{"compound": "RuPtK2O6", "space_group": "No. 74", "method": "DFT (r2SCAN)", "volume [Å³ per atom]": 14}
{"compound": "Co3W2Si", "space_group": "No. 63", "method": "DFT (r2SCAN)", "volume [Å³ per atom]": 12}